Q: What does DFT-PBEsol give for Sc2SSe2 [Immm]?
A: The volume of the conventional unit cell (Z = 2) is 222.8 Å³ and the volume per atom is 22.28 Å³.

Q: What does DFT-PBEsol give for GaIn4AsP4 [R3m]?
A: The volume of the conventional unit cell (hexagonal axes) is 745.9 Å³, the number of atoms in the cell is 30 and the volume per atom is 24.86 Å³.

Task: estimate the r2SCAN+rVV10 result for RhPSe [P213].
Answer: volume of the conventional unit cell (Z = 4) 196.1 Å³

Task: estimate the DFT-PBEsol result for hexagonal Hf2CSe [P63/mmc, #194].
Answer: volume of the conventional unit cell 123.3 Å³, number of formula units Z 2 and volume per atom 15.41 Å³

Q: What does DFT-PBE give for cubic NiMo3 [Pm-3m, #221]?
A: The volume of the conventional unit cell (4 atoms) is 58.39 Å³.

Task: estimate the DFT-PBEsol result for orthorhombic VTi2WO8 [C222, #21].
Answer: volume of the conventional unit cell 272.9 Å³ and number of atoms in the cell 24

Q: What does WC give for SrCF [C2/m]?
A: The volume of the conventional unit cell is 206.8 Å³ and the number of formula units Z is 4.

Q: What does DFT-PBEsol give for monoclinic AlWO4 [C2/m, #12]?
A: The volume of the conventional unit cell is 237.8 Å³ and the number of formula units Z is 4.